Simulation summary

We ran r2SCAN on Ti5Ge3 on Ge(001) and found that its interface energy is 0.96 J/m².
We ran HSE06 on V on La's site in rhombohedral LaOF (space group R-3m) and found that its transition level above valence band (+2/+1) is 2.39 eV, its transition level below conduction band (+2/+1) is 3.46 eV, its transition level above valence band (+1/0) is 3.06 eV, its transition level below conduction band (+1/0) is 2.79 eV, its transition level above valence band (0/-1) is 4.22 eV and its transition level below conduction band (0/-1) is 1.63 eV.